With HSE06, we obtain for Yb2Ti2O7 [Fd-3m] a calculated direct band gap of 4.15 eV.
With r2SCAN+rVV10, we obtain for 1T-HfS<sub>2</sub> a VB1–VB2 splitting of 0.09 eV.
Calculations on tetragonal PdPt<sub>3</sub>Ni<sub>4</sub>Sn<sub>8</sub> [I4mm] with r2SCAN yield a crystallographic density D<sub>x</sub> of 10.73 g/cm³, an average nearest-neighbour interatomic distance of 2.636 Å, an a of 7.369 Å, a c lattice constant of 10.70 Å, an average distance d<sub>avg</sub> from Pd to the 10 nearest atoms of 2.900 Å and an average distance d<sub>avg</sub> from Pt to the 10 nearest atoms of 2.903 Å.
Calculations on Rh2NiGe [P4/mmm] with PET-OMat-S (machine-learned potential) yield an E<sub>f</sub> of -0.27 eV/atom.